Calculated properties

Calculations on TiMoN (space group Imma) with PBEsol+DMFT yield a Sommerfeld constant of 5.016 mJ/(mol K²).

Calculations on the gamma-FeSi2(110) surface (7.6 Å thick film) with PBEsol+DMFT yield a Sommerfeld constant of 6.360 mJ/(mol K²).

Calculations on IrCrTiHf (space group #139) with PBEsol+DMFT yield a Sommerfeld constant of 10.088 mJ/(mol K²).

With PBEsol+DMFT, we obtain for SnNi5 (space group #65) a Sommerfeld constant of 30.726 mJ/(mol K²).

With PBEsol+DMFT, we obtain for InIr2Ti (space group #139) (at the lattice parameters of HfIr2In) a Sommerfeld constant of 2.924 mJ/(mol K²).

With PBEsol+DMFT, we obtain for L12-ordered NiPt3 a Sommerfeld constant of 25.932 mJ/(mol K²).

With PBEsol+DMFT, we obtain for RuO3 (space group #182) a Sommerfeld constant of 3.500 mJ/(mol K²).

With PBEsol+DMFT, we obtain for Ru2SrBaO6 (space group #44) (uniaxial [001] strain of +1.5%) a Sommerfeld constant of 72.55 mJ/(mol K²).

Calculations on CuCoO3 (space group #148) with PBEsol+DMFT yield a Sommerfeld constant of 28.455 mJ/(mol K²).

With PBEsol+DMFT, we obtain for Pt3Ru5 (space group #187) a Sommerfeld constant of 23.696 mJ/(mol K²).

With PBEsol+DMFT, we obtain for Ru2SrGeAs (space group #107) a Sommerfeld constant of 6.220 mJ/(mol K²).

Calculations on TaV2WTe8 (space group Imm2) (on the lattice of TaNb2WTe8) with PBEsol+DMFT yield a Sommerfeld constant of 50.27 mJ/(mol K²).

Calculations on VZrTa4N6 (space group #174) with PBEsol+DMFT yield a Sommerfeld constant of 5.60 mJ/(mol K²).